Ru2SeS3 (P21); r²SCAN; Froehlich coupling parameter of the electron polaron 0.135; electron-polaron binding energy Eb 5.9 meV; conduction-band polaron mass 0.37 m₀; ⟨ħω_LO⟩ 44 meV
rhombohedral Sr3TbRhO6 (#167); r²SCAN; Froehlich coupling parameter of the electron polaron 5.39; electron-polaron binding energy Eb 305 meV; ⟨ħω_LO⟩ 52 meV
anti-CdCl2-type cesium monoxide (#166); r2SCAN+rVV10 and r2SCAN; Froehlich coupling parameter of the electron polaron 1.71; electron-polaron binding energy Eb 64 meV; conduction-band polaron mass 0.51 m₀; hole Fröhlich coupling constant 4.16; polaronic binding energy of a hole 163 meV; hole polaron effective mass 5.9 m₀
KZn(HPO4)(H2PO4)·H2O (P-1); r²SCAN; Froehlich coupling parameter of the electron polaron 3.43; electron-polaron binding energy Eb 193 meV; conduction-band polaron mass 1.1 m₀; hole Fröhlich coupling constant 15.8; ⟨ħω_LO⟩ 53 meV
tetragonal TbAgTe2 (#113); r2SCAN+rVV10 and r2SCAN; Froehlich coupling parameter of the electron polaron 0.750; electron-polaron binding energy Eb 14 meV; conduction-band polaron mass 0.41 m₀; hole Fröhlich coupling constant 0.802; polaronic binding energy of a hole 15 meV; hole polaron effective mass 0.48 m₀
orthorhombic hafnium dioxide (#29); r²SCAN; Froehlich coupling parameter of the electron polaron 3.36; electron-polaron binding energy Eb 269 meV; hole Fröhlich coupling constant 3.36; polaronic binding energy of a hole 268 meV; hole polaron effective mass 5.0 m₀
cubic Ba2ErSbO6 (#225); r²SCAN; Froehlich coupling parameter of the electron polaron 2.05; electron-polaron binding energy Eb 118 meV; conduction-band polaron mass 0.59 m₀; hole Fröhlich coupling constant 4.62; polaronic binding energy of a hole 278 meV; hole polaron effective mass 7.5 m₀
monoclinic zinc orthovanadate (#15); r²SCAN; Froehlich coupling parameter of the electron polaron 4.92; electron-polaron binding energy Eb 283 meV; conduction-band polaron mass 14 m₀; hole Fröhlich coupling constant 4.62; polaronic binding energy of a hole 263 meV; ⟨ħω_LO⟩ 54 meV
Bi6SnSe10 (R-3m); r2SCAN+rVV10 and r2SCAN; Froehlich coupling parameter of the electron polaron 0.514; electron-polaron binding energy Eb 9.3 meV; conduction-band polaron mass 0.19 m₀; hole Fröhlich coupling constant 0.723; polaronic binding energy of a hole 13 meV; hole polaron effective mass 0.42 m₀
6H-rubidium magnesium fluoride; r²SCAN; Froehlich coupling parameter of the electron polaron 3.71; electron-polaron binding energy Eb 183 meV; conduction-band polaron mass 1.1 m₀; ⟨ħω_LO⟩ 47 meV
cubic TaPtAl (#216); r²SCAN; Froehlich coupling parameter of the electron polaron 0.126; electron-polaron binding energy Eb 3.5 meV; conduction-band polaron mass 0.19 m₀; hole Fröhlich coupling constant 0.179; polaronic binding energy of a hole 4.9 meV
tetragonal HoAgTe2 (#113); r2SCAN+rVV10 and r2SCAN; Froehlich coupling parameter of the electron polaron 0.742; electron-polaron binding energy Eb 13 meV; conduction-band polaron mass 0.39 m₀; hole Fröhlich coupling constant 0.789; polaronic binding energy of a hole 14 meV; hole polaron effective mass 0.47 m₀